Computed values

According to r2SCAN-L, Na2SbSe4Tl (I-42m) has a unit cell volume of 494.4 Å³, a number of formula units Z of 2 and a volume per atom of 30.90 Å³.
According to PBE, LaFe2GeSi (P4/nmm) has a unit cell volume (10 atoms) of 169.3 Å³.
According to HSE06, HfZr4Zn5 intermetallic (P4/mmm) has a cell volume of 183.9 Å³ and a number of atoms in the cell of 10.
At the MS2 level, Tl4CdI6 (P4/mnc) shows a unit-cell volume of 817.5 Å³ and a number of formula units Z of 2.
According to LDA, MoWO4Cl4 (Pm) has a volume of the unit cell of 222.1 Å³, a number of atoms in the cell of 10 and a volume per atom of 22.21 Å³.
According to r2SCAN, P2Pb2O7 (Fd-3m) has a volume of the conventional unit cell of 989.5 Å³ and a number of formula units Z of 8.
According to PBEsol, calcium lanthanum tantalum oxide (Ca2LaTaO6) (C2/m) has a unit cell volume (20 atoms) of 282.0 Å³.
At the PBE level, L12 Pd3Sn shows a cell volume of 65.92 Å³ and a number of formula units Z of 1.
At the r2SCAN level, RbOH·H2O (Cmc21) shows a volume of the unit cell (Z = 4) of 275.3 Å³.
According to r2SCAN, cadmium tin zinc oxide (CdSnZn2O4) (Pmm2) has a unit cell volume of 130.6 Å³ and a number of atoms in the cell of 8.
According to r2SCAN, cubic Laves phase MgZn2 has a unit cell volume of 384.5 Å³ and a number of atoms in the cell of 24.
According to r2SCAN, cadmium tin arsenide (CdSnAs2) (R-3m) has a unit cell volume (hexagonal axes) of 273.9 Å³ and a number of formula units Z of 3.
At the PET-OMat-S (machine-learned potential) level, silver indium sulfide (AgInS2) (R3m) shows a conventional cell volume (hexagonal axes) of 270.2 Å³ and a number of atoms in the cell of 12.
At the revTPSS level, GeSeSnTe (R3m) shows a unit cell volume (hexagonal axes) of 323.9 Å³, a number of formula units Z of 3 and a volume per atom of 26.99 Å³.
According to BEEF-vdW, MnB4 (P21/c) has a cell volume V (20 atoms) of 145.0 Å³.
According to r2SCAN, potassium zirconium fluoride (KZr2F8) (C2/m) has a unit cell volume (22 atoms) of 276.5 Å³ and a volume per atom of 12.57 Å³.